Calculated properties

| Formula | Symmetry | Method | Cell volume V (8 atoms) [Å³] |
|---|---|---|---|
| Rh2GaAs | Pmc2_1 | HSE06 | 120.9 |